At the r²SCAN level, D019 Ir3W shows an energy above the convex hull of 0.0 meV per atom, a cohesion energy of 7.70 eV/atom, a DOS at EF of 0.50 per eV per atom, a γ_band of 4.68 mJ/(mol K²), a density of 21.86 g/cm3 and an energy of formation including the spin-orbit interaction of -0.358 eV/atom.
At the PET-OMAD-S (machine-learned potential) level, half-Heusler ZrPdGe in F-43m shows a lowest zone-center optical phonon frequency (negative if imaginary) of 183.4 1/cm, an isotropically averaged linear thermal expansion coefficient (TEC) at room temperature of 7.628 ppm/°C, a mode-averaged Grüneisen parameter at room temperature of 1.469, a heat capacity Cp at room temperature of 71.43 J/(mol K) and a third-law entropy at 298.15 K of 99.30 J/(mol K).
According to r²SCAN, La4Y3Mg intermetallic in P4/mmm, tetragonal has an energy above the convex hull of 35 meV per atom, a cohesion energy of 3.73 eV/atom, a DOS at EF of 0.93 per eV per atom, a γ_band of 17.52 mJ/(mol K²) and a density of 5.01 g/cm3.
According to PBEsol+DMFT, CuNi5Sb2 in I4/mmm has a γ of 29.024 mJ/(mol K²).
According to r²SCAN, GaCr5Se8 (gallium chromium selenide) in F-43m, cubic has an energy above the convex hull of 6 meV per atom, a cohesion energy of 3.70 eV/atom, a DOS at EF of 0.05 per eV per atom, a γ_band of 1.5 mJ/(mol K²) and a density of 5.34 g/cm3.
According to r²SCAN, harmonic, L12 CoNi3 has a first phonon band gap edge ratio from r2SCAN (upper/lower, 1 when there is no gap) of 1, a zero-point energy (ZPE) calculated with r2SCAN of 38.0 meV per atom and a vibrational contribution to the entropy at 298 K using the r²SCAN functional of 109.2 J/(mol K).
At the r²SCAN level, VAgAu6 intermetallic in P4/mmm, tetragonal shows an energy above the convex hull of 54 meV per atom, a cohesion energy of 3.55 eV/atom, a DOS at EF of 0.64 per eV per atom, a γ_band of 12.00 mJ/(mol K²), a density of 16.12 g/cm3 and an energy of formation including the spin-orbit interaction of -0.052 eV/atom.
At the PBEsol+DMFT level, L10 CoPt (+3% biaxial strain in the (001) plane) shows a γ of 47.20 mJ/(mol K²).
At the r²SCAN+rVV10 level, Sr2Au2Bi intermetallic in Cmmm, orthorhombic shows an energy above the convex hull of 11 meV per atom, a cohesion energy of 3.68 eV/atom, a DOS at EF of 0.27 per eV per atom, a γ_band of 3.20 mJ/(mol K²), a density of 9.27 g/cm3 and an energy of formation including the spin-orbit interaction of -0.856 eV/atom.
At the r²SCAN level, YScMo2 in P4mm shows an energy above the convex hull of 113 meV per atom, a cohesion energy of 4.74 eV/atom, a DOS at EF of 0.87 per eV per atom, a γ_band of 8.20 mJ/(mol K²) and a density of 6.38 g/cm3.
According to r²SCAN, Ti2Ta2Ir in I4/mmm has an energy above the convex hull of 66 meV per atom, a cohesion energy of 6.90 eV/atom, a DOS at EF of 0.91 per eV per atom, a γ_band of 10.70 mJ/(mol K²), a density of 13.18 g/cm3 and an energy of formation including the spin-orbit interaction of -0.420 eV/atom.
According to r²SCAN, ZrNb4 in C2/m has an energy above the convex hull of 64 meV per atom, a cohesion energy of 6.22 eV/atom, a DOS at EF of 1.49 per eV per atom, a γ_band of 17.55 mJ/(mol K²) and a density of 8.13 g/cm3.
At the PBEsol+DMFT level, CaNbB4 in P6/mmm shows a γ of 5.112 mJ/(mol K²).
According to PBEsol+DMFT, NiAl2 intermetallic in P-3m1, trigonal has a γ of 3.027 mJ/(mol K²).
According to r²SCAN, harmonic, Ag2MgS3SeSi in Cm, monoclinic has a first phonon band gap edge ratio from r2SCAN (upper/lower, 1 when there is no gap) of 1.05, a zero-point energy (ZPE) calculated with r2SCAN of 38.7 meV per atom and a vibrational contribution to the entropy at 298 K using the r²SCAN functional of 271.2 J/(mol K).
At the r²SCAN level, A15 V3Au in Pm-3n shows an energy above the convex hull of 0.0 meV per atom, a cohesion energy of 4.48 eV/atom, a DOS at EF of 1.23 per eV per atom, a γ_band of 11.60 mJ/(mol K²), a density of 9.97 g/cm3 and an energy of formation including the spin-orbit interaction of -0.158 eV/atom.
At the r²SCAN level, Sr2IrGa2 intermetallic in C2/m, monoclinic shows an energy above the convex hull of 29 meV per atom, a cohesion energy of 3.82 eV/atom, a DOS at EF of 0.54 per eV per atom, a γ_band of 6.40 mJ/(mol K²), a density of 6.56 g/cm3 and an energy of formation including the spin-orbit interaction of -0.531 eV/atom.
According to r²SCAN+rVV10, LaSn2Sb2 in Cmcm has an energy above the convex hull of 87 meV per atom, a cohesion energy of 3.89 eV/atom, a DOS at EF of 0.32 per eV per atom, a γ_band of 3.80 mJ/(mol K²), a density of 6.97 g/cm3 and an energy of formation including the spin-orbit interaction of -0.540 eV/atom.
According to r²SCAN, CaZn5 intermetallic in P6/mmm, hexagonal has an isochoric heat capacity CV at T = 50 K of 54.6 J/(mol K), an isochoric heat capacity CV at T = 100 K of 107.4 J/(mol K), an isochoric heat capacity CV at T = 200 K of 136.8 J/(mol K), an isochoric heat capacity CV at T = 298 K of 143.4 J/(mol K), an isochoric heat capacity CV at T = 600 K of 148.2 J/(mol K) and an isochoric heat capacity CV at T = 1000 K of 148.8 J/(mol K).
At the r²SCAN level, MnFe4Ir15 intermetallic in P4/mmm, tetragonal shows an energy above the convex hull of 26 meV per atom, a cohesion energy of 6.55 eV/atom, a DOS at EF of 0.78 per eV per atom, a γ_band of 37.0 mJ/(mol K²), a density of 19.01 g/cm3 and an energy of formation including the spin-orbit interaction of -0.125 eV/atom.
At the r²SCAN level, Co3In2Ge2 in C2/m shows an energy above the convex hull of 140 meV per atom, a cohesion energy of 3.74 eV/atom, a DOS at EF of 0.42 per eV per atom, a γ_band of 7.00 mJ/(mol K²) and a density of 8.22 g/cm3.
According to r²SCAN, TiTaNbW intermetallic in F-43m, cubic has an energy above the convex hull of 51 meV per atom, a cohesion energy of 6.76 eV/atom, a DOS at EF of 1.10 per eV per atom, a γ_band of 10.32 mJ/(mol K²), a density of 12.26 g/cm3 and an energy of formation including the spin-orbit interaction of 0.003 eV/atom.
At the r²SCAN level, Sr6Au5Bi intermetallic in Cmmm, orthorhombic shows an energy above the convex hull of 74 meV per atom, a cohesion energy of 3.33 eV/atom, a DOS at EF of 0.55 per eV per atom, a γ_band of 15.6 mJ/(mol K²), a density of 8.19 g/cm3 and an energy of formation including the spin-orbit interaction of -0.804 eV/atom.
At the PBEsol+DMFT level, Fe3Ir intermetallic in P6_3/mmc, hexagonal shows a γ of 16.276 mJ/(mol K²).